DFT results

DFT-PBEsol predicts that Sr3LiPd3 (Cmcm) has a unit cell volume of 684.4 Å³, a number of atoms in the cell of 28 and a volume per atom of 24.44 Å³.
DFT-r2SCAN predicts that LiAlGeS4 (I-4) has a cell volume (14 atoms) of 300.7 Å³.
DFT-r2SCAN gives rock-salt CrN (Fm-3m) (remark: not the ground state; doubtful) a conventional cell volume of 73.70 Å³, a number of formula units Z of 4 and a volume per atom of 9.213 Å³.
DFT-r2SCAN predicts that Cd3S2Se (Cmc2_1) has a volume of the conventional unit cell of 635.9 Å³ and a number of atoms in the cell of 24.